Calculated properties

Within PBE+U, AuMnVF6 [P42nm] is found to have a unit cell volume (18 atoms) of 265.1 Å³.
CaCdBr4 [P2/m, monoclinic] was studied in PET-OMAD-S+D3(BJ) (machine-learned potential), where its unit cell volume equals 168.6 Å³ and its number of atoms in the cell equals 6.
Au8AgSn2 [C2/m, monoclinic] was studied in PBEsol, where its unit cell volume equals 398.2 Å³ and its number of atoms in the cell equals 22.
WNi2 [Immm] was studied in PBEsol, where its unit cell volume equals 72.06 Å³ and its number of formula units Z equals 2.
YbCl2 [Pbca] was studied in MACE-MPA-0 (a learned potential that was trained on PBE), at its own relaxed structure and not DFT's, where its unit cell volume (24 atoms) equals 583.7 Å³ and its volume per atom equals 24.32 Å³.
wolfram [Fd-3m, cubic] was studied in BEEF-vdW, where its unit cell volume (24 atoms) equals 405.1 Å³.
Within r2SCAN+rVV10, kesterite copper zinc tin selenide is found to have a unit cell volume of 364.3 Å³ and a number of formula units Z of 2.
Cu2HgSnS4 [I-42m, tetragonal] was studied in BEEF-vdW, where its unit cell volume (Z = 2) equals 361.0 Å³ and its volume per atom equals 22.56 Å³.
ZrNbSi4 [F222] was studied in PET-OMat-S (machine-learned potential), where its unit cell volume (24 atoms) equals 375.7 Å³.
H2SiCO [P4/m, tetragonal] was studied in r2SCAN+rVV10, where its unit cell volume (20 atoms) equals 200.2 Å³ and its volume per atom equals 10.01 Å³.
Within r2SCAN+D4, NaCl-type strontia is found to have a unit cell volume of 136.5 Å³ and a number of atoms in the cell of 8.
Within vdW-DF2, magnesium metaphosphate [P-31m, trigonal] is found to have a unit cell volume of 82.52 Å³, a number of formula units Z of 1 and a volume per atom of 9.169 Å³.
Within PBEsol, YMo2Al4 [I4/mmm, tetragonal] is found to have a unit cell volume (Z = 2) of 237.2 Å³.
Ga6P2NSb3 [P3m1, trigonal] was studied in r2SCAN, where its unit cell volume equals 274.6 Å³, its number of atoms in the cell equals 12 and its volume per atom equals 22.88 Å³.
TeSe [P1, triclinic] was studied in rev-vdW-DF2 (remark: doubtful: it relaxed to a cell whose proportions differ from the given one's by over 8%), where its unit cell volume (Z = 3) equals 173.8 Å³.
Within r2SCAN, Ca2Pb4Te2Se3S [Pmmm] is found to have a unit cell volume of 361.2 Å³, a number of formula units Z of 1 and a volume per atom of 30.10 Å³.
Within PBEsol, gallium(III) arsenide [I-4m2, tetragonal] is found to have a unit cell volume (4 atoms) of 90.87 Å³.
Within SevenNet-l3i5 (machine-learned potential), Zr2CoSi [Pmc21, orthorhombic] is found to have a unit cell volume of 138.4 Å³, a number of formula units Z of 2 and a volume per atom of 17.30 Å³.
Within r2SCAN+rVV10, SnSb2F8 [C2/m, monoclinic] is found to have a unit cell volume of 361.0 Å³ and a number of atoms in the cell of 22.
GdCu11(BO4)(PO4)3 [Cm, monoclinic] was studied in r2SCAN, where its unit cell volume (Z = 2) equals 761.6 Å³.
Within r2SCAN, Sr3VBiO8 [R3m, rhombohedral] is found to have a unit cell volume (hexagonal axes) of 606.0 Å³ and a number of atoms in the cell of 39.
Within r2SCAN, MgPd4Zn2Ge [P4/mmm] is found to have a unit cell volume of 116.6 Å³ and a number of atoms in the cell of 8.
Within SevenNet-l3i5 (machine-learned potential), Ba3Zr2TiO9 [P-3m1, trigonal] is found to have a unit cell volume (Z = 1) of 218.8 Å³.
Within revTPSS, Co3Sb [Pm-3m] is found to have a unit cell volume (4 atoms) of 48.01 Å³ and a volume per atom of 12.00 Å³.
Within r2SCAN, Rb2SnClI5 [I4mm, tetragonal] is found to have a unit cell volume of 767.1 Å³ and a number of atoms in the cell of 18.
orthorhombic lanthanum chromium oxide was studied in r2SCAN, where its unit cell volume equals 234.8 Å³, its number of atoms in the cell equals 20 and its volume per atom equals 11.74 Å³.
Within PET-OMat-S (machine-learned potential), Cu8Pt3 [C2/m, monoclinic] is found to have a unit cell volume of 285.3 Å³, a number of formula units Z of 2 and a volume per atom of 12.97 Å³.
InGaO3 [R3c, rhombohedral] was studied in PBE, where its unit cell volume (hexagonal axes, Z = 6) equals 344.2 Å³.
Within r2SCAN, ScRuRhGa [F-43m] is found to have a unit cell volume of 236.8 Å³ and a number of formula units Z of 4.
Within LDA, Hf3Bi2 [R-3m] is found to have a unit cell volume (hexagonal axes, 30 atoms) of 710.3 Å³.
PdGaO2 [R-3m, rhombohedral] was studied in MS-B86bl, where its unit cell volume (hexagonal axes) equals 138.3 Å³, its number of atoms in the cell equals 12 and its volume per atom equals 11.53 Å³.
Within HSE06+D3, LaH2I [R-3m, rhombohedral] is found to have a unit cell volume (hexagonal axes, 24 atoms) of 499.3 Å³.